{"compound": "ZnMnS2", "space_group": "P3m1", "method": "DFT (r2SCAN)", "net magnetisation per formula unit [μB]": 0.00}
{"compound": "FeMnPt6", "space_group": "P4/mmm, No. 123", "method": "revPBE", "net magnetisation per formula unit [μB]": 8.83}
{"compound": "O6PuRa2Y", "space_group": "Fm-3m, No. 225", "method": "r2SCAN+U", "net magnetisation per formula unit [μB]": 0.00}
{"compound": "SrFeRuO6", "space_group": "P312", "method": "MGGAC", "remark": "other calculations of this phase find no net moment", "net magnetisation per formula unit [μB]": 6.00}
{"compound": "NaNiVF6", "space_group": "P42nm", "method": "DFT (r2SCAN)", "net magnetisation per formula unit [μB]": 0.00}
{"compound": "Ag2MoPt4Ti", "space_group": "P-4m2, No. 115", "method": "HISS", "remark": "another spin order may be lower", "net magnetisation per formula unit [μB]": 4.17}
{"compound": "EuPbTi2O6", "space_group": "P4/mmm", "method": "revTPSS", "remark": "another spin order may be lower", "net magnetisation per formula unit [μB]": 6.82}
{"compound": "B6CoTaZr", "space_group": "Pmma, No. 51", "method": "DFT (r2SCAN)", "net magnetisation per formula unit [μB]": 0.00}
{"compound": "nickel(III) fluoride", "space_group": "P2/m, No. 10", "method": "r2SCAN+U", "net magnetisation per formula unit [μB]": 1.0}
{"compound": "RhV", "space_group": "I41/amd, No. 141", "method": "DFT (r2SCAN)", "remark": "the magnetic order is undecided", "net magnetisation per formula unit [μB]": 0.00}
{"compound": "B3AsO6", "space_group": "Pa-3", "method": "DFT (r2SCAN)", "net magnetisation per formula unit [μB]": 0.00}
{"compound": "Hf2InS6Zr", "space_group": "Cm, No. 8", "method": "r2SCAN+rVV10", "net magnetisation per formula unit [μB]": 0.00}
{"compound": "NiSr", "space_group": "P63/mmc, No. 194", "method": "r2SCAN+rVV10", "remark": "the magnetic order is undecided", "net magnetisation per formula unit [μB]": 0.00}
{"compound": "AgBr3Cl3KRe", "space_group": "P1, No. 1", "method": "DFT-PBEsol", "remark": "another spin order may be lower", "net magnetisation per formula unit [μB]": 3.00}
{"compound": "Cu4KS3", "space_group": "P4/mmm, No. 123", "method": "DFT (r2SCAN)", "net magnetisation per formula unit [μB]": 0.00}
{"compound": "Li3Sb2Y", "space_group": "P-3m1, No. 164", "method": "DFT (r2SCAN)", "net magnetisation per formula unit [μB]": 0.00}
{"compound": "Co2Na3O5", "space_group": "P21/m, No. 11", "method": "r2SCAN+U", "remark": "the magnetic order is undecided", "net magnetisation per formula unit [μB]": 1.0}
{"compound": "Li2S4SiSn", "space_group": "I-42m, No. 121", "method": "hybrid DFT (HSE06)", "net magnetisation per formula unit [μB]": 0.00}
{"compound": "FeNi", "space_group": "Pm-3m, No. 221", "method": "optB86b-vdW", "net magnetisation per formula unit [μB]": 3.39}
{"compound": "CrH5K2", "space_group": "P4/mmm, No. 123", "method": "DFT (r2SCAN)", "net magnetisation per formula unit [μB]": 0.00}
{"compound": "Ca2CrGeO5", "space_group": "Cm, No. 8", "method": "PBE+U", "remark": "another spin order may be lower", "net magnetisation per formula unit [μB]": 1.33}
{"compound": "Ni2O5Rb4", "space_group": "P21/c, No. 14", "method": "DFT (r2SCAN)", "net magnetisation per formula unit [μB]": 0.00}
{"compound": "FePd", "space_group": "P-6m2", "method": "PBE+D2", "remark": "another spin order may be lower", "net magnetisation per formula unit [μB]": 3.15}
{"compound": "PbMoSbO4", "space_group": "P42/m", "method": "r2SCAN+U+rVV10", "net magnetisation per formula unit [μB]": 0.00}